DFT results

MgZnGa2Al2O8 (space group Imm2) by PBEsol => conventional cell volume 279.0 Å³, number of formula units Z 2
CoAgRu6 (space group P2/m) by SevenNet-l3i5 (machine-learned potential) => cell volume (Z = 1) 112.9 Å³
stannite Cu2ZnGeS4 by LDA => cell volume V (16 atoms) 282.8 Å³
ilmenite-type NiMnO3 (space group R-3) by r2SCAN+U => unit-cell volume (hexagonal axes, 30 atoms) 284.1 Å³
Fe5Co2Rh (space group I4/mmm) by LDA => conventional cell volume (Z = 2) 179.2 Å³
Zr3GeO8 (space group I-42m) by r2SCAN => unit cell volume (24 atoms) 264.2 Å³
zinc blende LaN by r2SCAN => unit cell volume (8 atoms) 176.1 Å³
CoNi3Si8 (space group Pmmm) by LDA => unit-cell volume (12 atoms) 149.4 Å³
Ru2Ni3Si5 (space group Cmmm) by HSE06 => cell volume (Z = 2) 230.7 Å³
BaSrAl4O8 (space group P2_1) by r2SCAN => unit-cell volume 399.6 Å³, number of formula units Z 2
ZnIn2 (space group Cmmm) by PBEsol => cell volume 262.4 Å³, number of formula units Z 4, volume per atom 21.87 Å³
Cs2OsZnC6N6 (space group Fm-3m) by MS2 => unit cell volume (Z = 4) 1194 Å³
Pb16Ti15RuO48 (space group I4/mmm) by r2SCANh => unit cell volume (Z = 2) 1939 Å³
Y5Al2Bi2 (space group Cmce) by r2SCAN+rVV10 => unit-cell volume (Z = 4) 1010 Å³
Ba2SrMoO6 (space group I4/m) by r2SCAN => unit-cell volume (Z = 2) 314.6 Å³
ordered CaMg1.75Zn0.25 (space group Amm2) by MACE-MPA-0 (machine-learned potential) => volume of the unit cell 654.9 Å³, number of atoms in the cell 24, volume per atom 27.29 Å³
CdInPSe (space group R3m) by PBEsol => unit-cell volume (hexagonal axes, Z = 3) 319.8 Å³
SnP2Se2S4 (space group P1) by rev-vdW-DF2 => cell volume 213.6 Å³, number of atoms in the cell 9, volume per atom 23.73 Å³
PtSi23O48 (space group Cmmm) by r2SCAN0 => volume of the conventional unit cell 1116 Å³, number of formula units Z 2
ordered Sc0.75In0.25N (space group R-3m) by PET-MAD-S 1.6 (machine-learned potential) => unit cell volume (hexagonal axes, 24 atoms) 277.9 Å³
ordered Zr0.75Ti0.25O2 (space group I-42m) by rigid-ion Morse (force field) => volume of the conventional unit cell 268.8 Å³, number of atoms in the cell 24
Sc9Al3N2 (space group P-3m1) by TM => unit cell volume 257.6 Å³, number of formula units Z 1
CaAl2Si2-type BaMg2As2 (space group P-3m1) by HSE06 => unit cell volume (5 atoms) 134.9 Å³
Ba4MoWCr2O12 (space group I4/mmm) by LDA (remark: not the ground state) => cell volume V 486.3 Å³, number of formula units Z 2